First-principles data

Sr2MoO5 in #14 by r²SCAN+rVV10 -> net moment 0.00 μB per atom
U2PH2S in #164 by r2SCAN -> net moment 0.00 μB per atom
V3Nb3Pt2 in R32, on the lattice of Ta3Nb3Pt2 by HSE06 -> net moment 0.49 μB per atom
Mn3B7O13I in F-43c by r²SCAN+U -> net moment 0.00 μB per atom
MnGe2I6 in #12 by PBEsol+SOC -> net moment 0.56 μB per atom
BaIrGeO6 in #149, +1% isotropic strain within the (0001) plane by N12 -> net moment 0.29 μB per atom
CrSeBr in C2/m, spins up-up-down by GAM -> net moment 0.33 μB per atom
MnAg10 in #12, fixed MnPd10 cell by PBEsol -> net moment 0.35 μB per atom